Ti₆In₂N in P3̄m1 | hybrid DFT (HSE06) | unit cell volume (9 atoms): 144.8 Å³ | volume per atom: 16.09 Å³
Ir₂Pt₂Ni₃Al₇ in P4/mmm | DFT-PBEsol | cell volume V (Z = 1): 181.5 Å³
CdGa₄P₄Se in R3m | DFT (r2SCAN) | volume of the conventional unit cell (hexagonal axes): 649.1 Å³ | number of atoms in the cell: 30 | volume per atom: 21.64 Å³
NaScSn₂O₆ in R3 | vdW-DF-C09 | volume of the conventional unit cell (hexagonal axes): 371.3 Å³ | number of atoms in the cell: 30
FeZnTi₂O₆ in R3 | DFT-PBEsol | conventional cell volume (hexagonal axes): 306.4 Å³ | number of formula units Z: 3 | volume per atom: 10.21 Å³
BeSi2CN2 in Cm | hybrid DFT (HSE06) | volume of the unit cell: 428.2 Å³ | number of formula units Z: 8 | volume per atom: 8.920 Å³
Ta₅NbC₄ in P4/m | hybrid DFT (HSE06) | unit cell volume (10 atoms): 119.3 Å³ | volume per atom: 11.93 Å³
PdAu₂O₄ in P4/m | DFT (r2SCAN) | conventional cell volume: 108.9 Å³ | number of atoms in the cell: 7
cubic LaAlO3 in Pm-3m | DFT-PBEsol | unit cell volume (Z = 1): 53.63 Å³
CaPt₃P in P4/nmm | DFT-PBEsol | volume of the unit cell (10 atoms): 172.7 Å³
Sr₂CoPt₃Si₄ in P4̄m2 | AM05 | cell volume V: 174.1 Å³ | number of atoms in the cell: 10 | volume per atom: 17.41 Å³
Ti₂Fe₃Al in P4/mmm | EAM (force field) | unit-cell volume: 83.72 Å³ | number of formula units Z: 1